DFT results

SnZnPt₆ (P4/mmm) | DFT-r2SCAN | E_f -0.38 eV per atom
Al₄ZnLa₅ (P4/mmm) | DFT-r2SCAN | lightness (L*) 81 | a* 0.00 | CIELAB b* (+ yellow, − blue) -8 | C* 8
Ni₂SmSb₂ (P4/nmm) | DFT-r2SCAN | N(E_F) including spin-orbit coupling 0.39 per eV per atom
Cs₂ZnZr₂F₁₂·6H₂O (P2₁/c) | r²SCAN shifted to the HSE06 gap | refractive index at 589 nm at 44° to the c axis 1.47 | n_b(589 nm) 1.48 | real part of the refractive index at 589 nm with the electric field 18° off the a axis 1.49
YMg4Cu (Cmmm) | DFT-r2SCAN (remark: metallic, and in good metals electrons carry most of the heat) | Wiedemann–Franz estimate of κ_e at room temperature 28 W m⁻¹ K⁻¹ | bulk/shear modulus ratio 1.98 | P-wave velocity V_P 5.14 km s⁻¹ | transverse sound velocity 2.83 km s⁻¹ | average sound velocity 3.15 km s⁻¹ | Debye temperature 334 K | theoretical minimum κ_L 0.76 W m⁻¹ K⁻¹
wurtzite AlN (P63mc), Be on Al's site next to Zr on Al's site | DFT-r2SCAN | lowest energy found at a separation of 4.37 Å relative to the nearest-neighbor pair (charge state 0) 0.31 eV
SrMnB₂O₆ (R3̄) | r²SCAN+U | phonon free energy at 50 K 99 meV atom⁻¹ | phonon free energy at 100 K 98 meV atom⁻¹ | phonon free energy at 200 K 91 meV atom⁻¹ | phonon free energy at 298 K 79 meV atom⁻¹ | phonon free energy at 600 K 11 meV atom⁻¹ | phonon free energy at 1000 K -130 meV atom⁻¹
TiVO4(OH) (P-1) | r²SCAN+U+rVV10 | elastic shear modulus 70 GPa | Young's modulus 177 GPa
La₅O₂NS₄ (C2/m), point defect C_N, at the defect's most favorable μ limit | r²SCAN with HSE06 band edges (remark: further charges may be stable) | charge-state 0 formation energy (E_F at the VB maximum) 2.30 eV | charge-state -1 formation energy (E_F at the VB maximum) 3.76 eV
Y4Se3 (R-3m) | r²SCAN+rVV10 | ε_1 at 633 nm -7.8 | imaginary part of the dielectric constant at a wavelength of 633 nm 7.1
Rb2Zn3S4 (Ibam) | DFT-r2SCAN | E_f -1.16 eV per atom
NiCoTe3 (C2/m) | r²SCAN+rVV10 | net spin moment 0.00 μ_B/atom
enargite-type Cu₃PSe₄ | DFT-r2SCAN | elastic stiffness constant C44 26.9 GPa | elastic stiffness constant C55 27.0 GPa | elastic stiffness constant C66 29.5 GPa
alluaudite-like NaCo₃H₂As₃O₁₂ | r²SCAN+U | computed minimum direct energy gap 3.07 eV
FePd4 (I4/m), (110) surface, 12.9 Å film | DFT-r2SCAN | workfunction 4.54 eV
Zr₅Al₂N₃ (R3̄m) | DFT-r2SCAN | elastic shear modulus 115 GPa | Young's modulus 279 GPa
GeBiF5 (C2/c) | DFT-r2SCAN | lowest Γ-point phonon frequency excluding acoustic modes (imaginary reported as negative) -155.9 cm-1 | mean electronic dielectric constant ε_∞ 2.853 | orientationally averaged refractive index in the long-wavelength limit 1.689
InLiSe₂ (101̄0) surface (R3̄m), t_film = 9.0 Å | mBEEF | workfunction 5.66 eV
Ta₃Hf₂Ge₄ (P2₁/c), point defect Ta_Ge⁰ (next to 1 Ge, 3 Hf and 5 Ta), 36-atom supercell, referenced to the pure elements | PET-OMat-S (machine-learned potential) | E_f 2.95 eV
HfZrCN (I-4m2), (100) surface, 4.6 Å film | DFT (LDA) | workfunction 2.69 eV
Al₂AgCu (P4/mmm) | DFT-r2SCAN | V_zz(Cu) 0.47 ×10²¹ V/m² | Cu quadrupolar asymmetry parameter η_Q 0.00 | magnitude of C_Q(Cu) 2.48 MHz | highest NQR transition frequency for Cu 1.24 MHz | V_zz(Ag) 1.08 ×10²¹ V/m² | Ag quadrupolar asymmetry parameter η_Q 0.00
tokyoite (Ba₂MnV₂O₉H), for T = 300 K | r²SCAN+U | phonon thermal conductivity (κ_ph) 1.4 W m⁻¹ K⁻¹ | lattice thermal conductivity κ_l in the absence of isotopic disorder 1.4 W m⁻¹ K⁻¹ | lattice thermal conductivity at a grain size of 100 nm 1.2 W m⁻¹ K⁻¹ | phonon thermal diffusivity 0.64 mm²/s | isochoric heat capacity Cv 2.19 MJ/(m³ K) | heat-capacity-weighted anharmonic phonon linewidth as a percentage of frequency 3.4
MgCd2ZnTe4 (I-4) | HISS | computed HISS band gap 2.42 eV | computed difference between the lowest direct and fundamental band gaps (E_dir − E_g) in HISS 0.00 eV
MnSc₂Mg₂ (I4/mmm) | DFT-PBEsol | atomic volume 19.8 Å³ per atom
alpha-ZnP₂O₆ | DFT-r2SCAN | effective electron mass at 8° to the c direction 0.49 mₑ | effective electron mass m*_e (⊥ to that direction) 0.47 mₑ
InGa2BSb3P (Cm), +2% biaxial strain in the (010) plane | DFT-PBEsol (remark: doubtful) | E_strain 6.975 meV atom⁻¹
Co₄TaSc₃ (P4/mmm), +1% (001) biaxial strain | OFR2 | density of states within about 0.2 eV of the Fermi energy 0.929 states/eV per atom
LaAu4Al8Si (P4mm) | DFT-r2SCAN | N(E_F) including spin-orbit coupling 0.27 per eV per atom
W₂Bi₃SbO₁₂ (P1) | DFT-r2SCAN | highest thickness-shear piezoelectric coupling K² 42.9 % | highest e_31,f under substrate clamping 4.53 C/m² | maximum energy harvesting figure of merit 22.9 GPa
CuIrSi₂ (Pmn2₁) | DFT-r2SCAN | computed energy gap 0.00 eV
WTaC (P3m1) | DFT-r2SCAN | atomic volume 13.1 Å³ per atom
SrHF (F4̄3m) | DFT-r2SCAN | E_f -2.44 eV per atom